Formula & Space group & Theory & Result \\
\hline
orthorhombic MnFe3PtNi3 & Imm2, no. 44 & PBEsol & cell length a 3.561 Å; b-axis lattice constant 3.585 Å; lattice constant c 14.39 Å \\
RaThSb2 & R-3m & r²SCAN with spin–orbit coupling & depth of the split-off band below the valence-band maximum 0.61 eV; VB spin splitting 0.00 meV; spin-splitting parameter α of the valence band 0.00 eV Å; spin splitting of the conduction band 0.00 meV; SOC-induced spin-splitting parameter α (conduction band) 0.00 eV Å \\